Computed values

Task: estimate the DFT (r2SCAN) result for tetragonal SrPt2Si2 (space group P4/nmm).
Answer: photon-energy span of the hyperbolic band 0.00 eV, chroma C* 16, L* 83, colour coordinate a* -3, CIE 1976 colour parameter b* 16 and smallest principal plasma frequency ħω_p 2.63 eV